Computed values

| compound | symmetry | system | theory | result |
|---|---|---|---|---|
| CoPtGeSi | Pmc21 | +5.4% [001]/[100] shear strain | PBEsol+DMFT | largest lasting moment of a d shell in the paramagnet 0.074 μB; largest instantaneous moment of a d shell 1.337 μB; mass enhancement of the quasiparticles 1.178 |
| CaCu5 | P6/mmm | (10-11) surface, ending in CaCu2 over Cu | DFT (r2SCAN) | work function 3.15 eV |